First-principles data

PBEsol gives In3Sn [I4/mmm] a unit cell volume of 206.9 Å³ and a number of atoms in the cell of 8.
rVV10 predicts that W2TiSe6 [P-6m2] has a unit cell volume (9 atoms) of 201.4 Å³.
PBEsol gives Ba3CaW2O6F8 [P1] a unit cell volume of 294.5 Å³ and a number of atoms in the cell of 20.
r2SCAN predicts that Cs2HgSn [Cmcm] has a unit cell volume (Z = 4) of 746.7 Å³.
LAK predicts that GeO4Si [P2_1] has a unit cell volume of 183.0 Å³ and a number of formula units Z of 2.
PBE predicts that Ir2NiPtSi4 [Pm] has a unit cell volume of 114.1 Å³ and a number of atoms in the cell of 8.
MACE-MPA-0 (machine-learned potential) predicts that PbS2 [I4/mcm] has a unit cell volume (Z = 4) of 293.1 Å³.
r2SCANh predicts that CaHfO3 [R-3] has a unit cell volume (hexagonal axes) of 403.2 Å³, a number of formula units Z of 6 and a volume per atom of 13.44 Å³.
r2SCAN+U predicts that Cu2O7V2 [P2_1/c] has a unit cell volume (44 atoms) of 537.7 Å³ and a volume per atom of 12.22 Å³.
MACE-MPA-0 (machine-learned potential) gives Al2CoPt [P4/mmm] a unit cell volume of 52.97 Å³ and a number of atoms in the cell of 4.
Stillinger-Weber (force field) predicts that CdHgSe2 [P-4m2] has a unit cell volume of 223.3 Å³ and a number of formula units Z of 2.
LDA gives Ag2PdSn [P3m1] a unit cell volume of 69.92 Å³ and a number of formula units Z of 1.
r2SCAN predicts that Cs5HBr2F2 [C2/m] has a unit cell volume (Z = 2) of 718.7 Å³ and a volume per atom of 35.93 Å³.
PBEsol gives HfZrTi2Ge2Si6 [C2] a unit cell volume of 368.2 Å³ and a number of formula units Z of 2.
r2SCAN predicts that AlC16Si14V [P3m1] has a unit cell volume of 336.6 Å³ and a number of formula units Z of 1.
GFN1-xTB (tight binding) gives S3W [P6/mmm] a unit cell volume of 331.6 Å³ and a number of formula units Z of 3.